zinc-blende cadmium telluride, indium-silver pair (In_{Cd}–Ag_{Cd})
functional: HSE06
net spin moment at charge 0: 0 μB

LaCoZn intermetallic (C2/m)
functional: r2SCAN
closest Co–Co contact distance: 2.33 Å
nearest-neighbour Co–Zn distance: 2.46 Å
nearest-neighbour La–Co distance: 2.64 Å